When the (010) face of Pt3Ni2Al intermetallic (space group Cmmm, #65) (17.4 Å thick layer) is calculated with HSE06 hybrid DFT (remark: doubtful: the cells may be in different spin or electronic states, so their differences needn't come from the stated change), the largest on-site spin moment is 1.375 μB.